lanthanum carbide LaC$_{8}$ (space group P6/mmm); PBEsol; unit cell volume (9 atoms) 100.5 Å³
Ag2 O3 Si1 (space group Pca2$_{1}$); r2SCAN+rVV10; cell volume V (Z = 8) 634.1 Å³
ordered Mg$_{0.5}$Zn$_{0.5}$O (space group Cmmm); r²SCAN; unit cell volume 197.3 Å³; number of atoms in the cell 16
vanadium oxide V$_{6}$O$_{13}$ (space group Fmmm); r²SCAN; volume of the unit cell (76 atoms) 859.6 Å³
P1 Sb1 Sc1 V1 (space group P6$_{3}$mc); PBE; conventional cell volume (Z = 2) 149.5 Å³
PtPd3Te8 (space group C2/m); r2SCAN+D3(BJ); unit-cell volume 585.9 Å³; number of atoms in the cell 24
TiTa intermetallic (space group Cmmm); revPBE; unit cell volume (Z = 2) 71.87 Å³
CaPt$_{2}$ZnSn intermetallic (space group P4/nmm); HSE06; cell volume V (Z = 2) 202.7 Å³
Li₃ZnAlS₄ (space group P1, #1); r2SCANh; cell volume V 335.5 Å³; number of formula units Z 2; volume per atom 18.64 Å³
WMoPt$_{3}$Al$_{7}$ intermetallic (space group P312); MACE-MPA-0 (machine-learned potential); cell volume 180.7 Å³; number of formula units Z 1
S6 Sb2 Si3 (space group P-1); r²SCAN; volume of the unit cell 1299 Å³; number of formula units Z 4; volume per atom 29.52 Å³
I1 Sb1 Ta1 (space group P3m1); rev-vdW-DF2; volume of the conventional unit cell 83.97 Å³; number of formula units Z 1; volume per atom 27.99 Å³
radium niobium oxide Ra$_{2}$Nb$_{2}$O$_{7}$ (space group Cmc2$_{1}$); r2SCAN+rVV10; cell volume V 688.2 Å³; number of formula units Z 4; volume per atom 15.64 Å³
manganese germanide Mn$_{2}$Ge (space group P6$_{3}$/mmc); SevenNet-0 (machine-learned potential); unit cell volume 76.70 Å³; number of formula units Z 2
Ni$_{5}$BiIn$_{9}$ intermetallic (space group P31m); HSE12s; cell volume (15 atoms) 297.8 Å³
lithium silver lanthanum iodide Li$_{2}$AgLaI$_{6}$ (space group R3); r2SCAN+rVV10; volume of the conventional unit cell (hexagonal axes, Z = 3) 1032 Å³
TcSn$_{2}$ intermetallic (space group I4/mcm); PBE; cell volume V 244.2 Å³; number of formula units Z 4
PdPtGa intermetallic (space group Pnma); r²SCAN; unit cell volume (Z = 4) 177.5 Å³
Mg$_{2}$PtSn intermetallic (space group P6$_{3}$/mmc); PBEsol; unit-cell volume (8 atoms) 154.7 Å³; volume per atom 19.33 Å³
CaBiCoO5 (space group P21/c); r2SCAN+U; conventional cell volume (32 atoms) 485.8 Å³; volume per atom 15.18 Å³
Ti2TaMoCo8 (space group P3m1); EAM (force field); cell volume V 156.4 Å³; number of formula units Z 1
vanadium silicide VSi$_{3}$ (space group I4/mmm); PET-OMat-S (machine-learned potential); unit cell volume (Z = 2) 104.4 Å³
lutetium iron silicide Lu$_{2}$Fe$_{3}$Si (space group P6$_{3}$/mmc); PBE; unit-cell volume (Z = 2) 184.0 Å³; volume per atom 15.33 Å³
molybdenum cobalt silicide Mo$_{16}$Co$_{13}$Si$_{19}$ (space group Amm2); r²SCAN; volume of the conventional unit cell (Z = 2) 1164 Å³
Li2PdIn (space group F-43m); revPBE; conventional cell volume (Z = 4) 270.3 Å³
Au1 Ba2 Br1 O2 (space group R-3m); SevenNet-l3i5 (machine-learned potential); cell volume V (hexagonal axes) 503.4 Å³; number of formula units Z 3; volume per atom 27.97 Å³
MgAl$_{2}$O$_{4}$ spinel; MACE-MPA-0 (machine-learned potential); unit cell volume (Z = 8) 543.2 Å³
gadolinium yttrium oxide Gd$_{5}$Y$_{3}$O$_{12}$ (space group C2/c); r²SCAN; volume of the conventional unit cell (80 atoms) 1235 Å³
BaPt intermetallic (space group P6$_{3}$/mmc); PBEsol; conventional cell volume (Z = 2) 116.9 Å³; volume per atom 29.23 Å³
Ni$_{6}$Al$_{2}$In$_{7}$ intermetallic (space group R3); PET-OMat-S (machine-learned potential); unit cell volume (hexagonal axes, 45 atoms) 776.5 Å³; volume per atom 17.26 Å³
ScPd$_{5}$Al$_{4}$ intermetallic (space group P4/mmm); HSE03; unit cell volume 149.5 Å³; number of atoms in the cell 10; volume per atom 14.95 Å³
BaPbF4 (space group P4/mmm); PBEsol; unit cell volume (Z = 1) 108.6 Å³